DFT results

Zn<sub>4</sub>Au<sub>3</sub>Ag<sub>2</sub> (#12) by r2SCAN => formation enthalpy -0.16 eV atom⁻¹
ordered K<sub>0.5</sub>Rb<sub>0.5</sub>NaS (#99) by LDA => formation enthalpy -1.19 eV atom⁻¹
Ba<sub>2</sub>CmTiO<sub>6</sub> (#225) by r2SCAN => formation enthalpy -3.19 eV atom⁻¹
Al<sub>2</sub>Cr<sub>5</sub>Mo (#115) by TM => formation enthalpy -0.03 eV atom⁻¹